First-principles data

When YScAs2 (R-3m) is calculated with r²SCAN, the imaginary part of the interband dielectric function at 0.5 eV is 2.2, the imaginary part of the interband dielectric function at 0.75 eV is 0.31, the imaginary part of the interband dielectric function at 1 eV is 3.0, the imaginary part of the interband dielectric function at 1.25 eV is 14, the imaginary part of the interband dielectric function at 1.5 eV is 15 and the imaginary part of the interband dielectric function at 2 eV is 12.

When Zr2BSe (R-3m) is calculated with r²SCAN, the imaginary part of the interband dielectric function at 0.5 eV is 0.09, the imaginary part of the interband dielectric function at 0.75 eV is 3.3, the imaginary part of the interband dielectric function at 1 eV is 5.5, the imaginary part of the interband dielectric function at 1.25 eV is 5.7, the imaginary part of the interband dielectric function at 1.5 eV is 7.9 and the imaginary part of the interband dielectric function at 2 eV is 10.